Calculations on the (110) surface plane of Ti3MnPd4 in P4/mmm (film thickness 8.7 Å) with PET-OMat-S (machine-learned potential) yield a surface energy γ of 1.67 J/m².

With r2SCAN, we obtain for the (20-1) surface plane of Dy3RuGa3 in C2/m a surface energy γ of 0.91 J/m².

With r2SCAN, we obtain for the (001) surface plane of SrTm2S4 in Pnma (terminated by S over S and Sr) a surface energy γ of 0.75 J/m².

With r2SCAN, we obtain for the (130) surface of GdRu2Si in Cmcm a surface energy γ of 1.82 J/m².

With r2SCAN, we obtain for the (10-12) surface plane of Mn3Pt in P63/mmc a surface energy γ of 1.82 J/m².

With r²SCAN+rVV10, we obtain for the (311) surface plane of Ba2HgTaO6 in Fm-3m a surface energy γ of 1.01 J/m².

With r²SCAN+rVV10, we obtain for the (113) surface plane of Rh4Zn2SnGe in P4/mmm a surface energy γ of 1.73 J/m².

With r2SCAN, we obtain for the (01-11) surface plane of Sc8Ti13C19 in P-3 a surface energy γ of 2.03 J/m².

With r2SCAN, we obtain for the (111) surface plane of Mn3Al in Pm-3m a surface energy γ of 1.60 J/m².

With r²SCAN+rVV10, we obtain for the (001) surface plane of MgSnGe2O6 in C2/c (film thickness 5.4 Å) a surface energy γ of 0.73 J/m².

With r2SCAN, we obtain for the (11-20) surface plane of Hf3GeB4 in P-6m2 a surface energy γ of 2.66 J/m².

Calculations on the (001) surface plane of stannite-type CZGeS with r2SCAN yield a surface energy γ of 0.49 J/m².